Compound & Space group & Functional & Result \\
\hline
Y₃IrO₇ & P2₁/m & r²SCAN & elastic constant (C44) 74.9 GPa; elastic constant (C55) 73.0 GPa; elastic constant (C66) 95.8 GPa; elastic constant (C15) -12.1 GPa; elastic constant (C25) -26.6 GPa; elastic constant (C35) -28.3 GPa \\
Ba₄Si₃Br₂ & P2₁/c & r2SCAN+rVV10 & elastic constant (C44) 22.7 GPa; elastic constant (C55) 18.2 GPa; elastic constant (C66) 14.1 GPa; elastic constant (C15) 1.2 GPa; elastic constant (C25) 0.5 GPa; elastic constant (C35) -3.2 GPa \\
GaSn₂Ge & I-42d & r²SCAN & elastic constant (C11) 58.7 GPa; elastic constant (C12) 45.4 GPa; elastic constant (C13) 41.9 GPa; elastic constant (C33) 59.7 GPa; elastic constant (C44) 12.1 GPa; elastic constant (C66) 25.7 GPa \\
Ag₂SnSeS₂ & Cmc2₁ & r2SCAN+rVV10 & elastic constant (C44) 8.8 GPa; elastic constant (C55) 10.3 GPa; elastic constant (C66) 8.9 GPa \\